* GeIn₃PtRhY₃ in P6̄: r2SCAN real part of the relative permittivity at 633 nm 3.6, imaginary dielectric function ε_2(633 nm) 22
* In₂Mg₂Sr in P4/nmm: r2SCAN real part of the relative permittivity at 633 nm -5.0, imaginary dielectric function ε_2(633 nm) 16
* AuInMgPd in F4̄3m: r2SCAN real part of the relative permittivity at 633 nm -5.8, imaginary dielectric function ε_2(633 nm) 4.3
* BaCuSi₃Sr in Fmmm: r2SCAN real part of the relative permittivity at 633 nm 9.8, imaginary dielectric function ε_2(633 nm) 9.5
* CuY in Cmcm: r2SCAN real part of the relative permittivity at 633 nm -9.9, imaginary dielectric function ε_2(633 nm) 13
* Mg₅Pt in Cmcm: r2SCAN real part of the relative permittivity at 633 nm -22, imaginary dielectric function ε_2(633 nm) 12
* AlHfZn₁₁ in C2/m: r2SCAN real part of the relative permittivity at 633 nm 5.0, imaginary dielectric function ε_2(633 nm) 40
* AlSn₂Zr₆ in P6̄2m: r2SCAN real part of the relative permittivity at 633 nm -4.2, imaginary dielectric function ε_2(633 nm) 16
* Ga₃GeRh₂Sc₂ in Cm: r2SCAN real part of the relative permittivity at 633 nm -2.3, imaginary dielectric function ε_2(633 nm) 16
* CuPd₃Sn₄Y₂ in P4̄m2: r2SCAN real part of the relative permittivity at 633 nm -3.6, imaginary dielectric function ε_2(633 nm) 13
* La₂Pt₂ScZr in Ibam: r2SCAN real part of the relative permittivity at 633 nm -0.99, imaginary dielectric function ε_2(633 nm) 18
* Cu₃PdY₃ in Imm2: r2SCAN real part of the relative permittivity at 633 nm -10, imaginary dielectric function ε_2(633 nm) 10
* La2IrCl in R-3m: r2SCAN+rVV10 real part of the relative permittivity at 633 nm 2.1, imaginary dielectric function ε_2(633 nm) 6.1
* K3Mn2O8 in R-3m: r2SCAN+U real part of the relative permittivity at 633 nm 6.5, imaginary dielectric function ε_2(633 nm) 0.26
* Ac₂HgO₂ in I4/mmm: r2SCAN+rVV10 real part of the relative permittivity at 633 nm 0.74, imaginary dielectric function ε_2(633 nm) 0.72
* AgGaZr₂ in Fm3̄m: r2SCAN real part of the relative permittivity at 633 nm 1.1, imaginary dielectric function ε_2(633 nm) 24
* RhSnY in Pnma: r2SCAN real part of the relative permittivity at 633 nm 4.4, imaginary dielectric function ε_2(633 nm) 17
* Al₃AuLa₃Sn₂ in P6̄2m: r2SCAN real part of the relative permittivity at 633 nm -0.53, imaginary dielectric function ε_2(633 nm) 27
* AgBi₂IrO₆ in R3: r2SCAN real part of the relative permittivity at 633 nm 4.1, imaginary dielectric function ε_2(633 nm) 2.8
* Cu₄La₂Si₃Zn in P4̄m2: r2SCAN real part of the relative permittivity at 633 nm 0.73, imaginary dielectric function ε_2(633 nm) 14
* BaPtAuAs2 in P4/nmm: r2SCAN real part of the relative permittivity at 633 nm 1.4, imaginary dielectric function ε_2(633 nm) 10
* Mg5Ag4Sn in P4/mmm: r2SCAN real part of the relative permittivity at 633 nm -24, imaginary dielectric function ε_2(633 nm) 16
* Ba₂Bi₂In₁₅ in R3̄m: r2SCAN real part of the relative permittivity at 633 nm -23, imaginary dielectric function ε_2(633 nm) 25
* AuPu₂Tc in P4/mmm: r2SCAN real part of the relative permittivity at 633 nm -0.96, imaginary dielectric function ε_2(633 nm) 27